Calculated properties

formula, symmetry, functional, small-sphere absorption in water over the 400–700 nm range [μm²/μm³], small-sphere absorption in water over the 700–1350 nm range [μm²/μm³]
Rh4Zn3Ge, #123, r2SCAN meta-GGA, 16, 7.4
MgPd9Ga2, P4/mmm, r2SCAN meta-GGA, 14, 5.0
Sc4C2AsS, #187, r2SCAN meta-GGA, 18, 7.4
Zr4Zn2N, #227, r2SCAN meta-GGA, 14, 5.0
Y3Ni4P4, #71, r2SCAN meta-GGA, 17, 7.5
Ca2AuGa5, #63, r2SCAN meta-GGA, 12, 4.0
Sc3Co2NiSn3, #189, r2SCAN meta-GGA, 11, 3.6
La5Al, #65, r2SCAN meta-GGA, 15, 3.0
AuAlSn, #129, r2SCAN meta-GGA, 9.4, 4.5
Ca4MgIr, C2/c, r2SCAN meta-GGA, 41, 6.3
Pd2IrTe6, #162, r2SCAN+rVV10, 16, 4.7
Ti4C2BiS, #187, r2SCAN meta-GGA, 17, 5.4
Sr2NiCu3Sn4, P-4m2, r2SCAN meta-GGA, 24, 5.7
Ba2Pd4AgSb3, #115, r2SCAN meta-GGA, 25, 9.8
V5FeIr4, #123, r2SCAN meta-GGA, 7.7, 4.1
HfZrCu6, #25, r2SCAN meta-GGA, 17, 5.5
NiAs-type chromium antimonide, -, r2SCAN meta-GGA, 12, 5.6
Sc5Ir2Ga5, #71, r2SCAN meta-GGA, 14, 4.8
Ca2PtBi, #123, r2SCAN+rVV10, 35, 2.3
Co3Zn4, #139, r2SCAN meta-GGA, 17, 4.4
Ag2Nb3AsS6, Amm2, r2SCAN meta-GGA, 8.0, 5.3
ZrTi2B6, P6/mmm, r2SCAN meta-GGA, 15, 4.4
HfRhIr2, #123, r2SCAN meta-GGA, 11, 4.2
Zr2Pd5Pt5, #12, r2SCAN meta-GGA, 11, 3.8
Pt3Sn2Bi, #63, r2SCAN meta-GGA, 18, 4.2
RuRhGaSi, #216, r2SCAN meta-GGA, 13, 6.3
ZrIr3B4, #176, r2SCAN meta-GGA, 8.2, 3.9
A15 Nb3Ge, Pm-3n, r2SCAN meta-GGA, 11, 4.0
Ag5Zn6Ga, #71, r2SCAN meta-GGA, 11, 2.3
SrRhPdSn2, #129, r2SCAN meta-GGA, 29, 4.9
Sr5Ga9, R-3m, r2SCAN meta-GGA, 15, 4.7
LaRhAu, #14, r2SCAN meta-GGA, 14, 4.6